r2SCAN meta-GGA predicts that ThZrTiO₆ (space group Cm, no. 8) has a cell volume V (18 atoms) of 248.8 Å³.
r2SCAN meta-GGA predicts that Ti₂HgBr₄ (space group C2/m, no. 12) has a unit cell volume (Z = 2) of 412.8 Å³.
DFT (PBE) gives Sr2ScBiO6 (space group P4/mmm) a volume of the conventional unit cell of 146.6 Å³, a number of atoms in the cell of 10 and a volume per atom of 14.66 Å³.
DFT (PBEsol) gives InHf₆N₄ (space group R3̄m, no. 166) a unit cell volume (hexagonal axes) of 469.3 Å³ and a number of atoms in the cell of 33.
HSE06 hybrid DFT predicts that Ti₆ZnSi (space group P6̄m2, no. 187) has a cell volume V of 125.5 Å³ and a number of atoms in the cell of 8.
DFT (PBEsol) predicts that CsTl2I3 (space group P-3m1) has a volume of the conventional unit cell (6 atoms) of 271.7 Å³.
DFT (PBEsol) gives rock-salt CeC a conventional cell volume of 134.5 Å³ and a number of atoms in the cell of 8.
DFT (PBE) predicts that CaSiF₆ (space group R3̄, no. 148) has a unit-cell volume (hexagonal axes, Z = 3) of 369.8 Å³.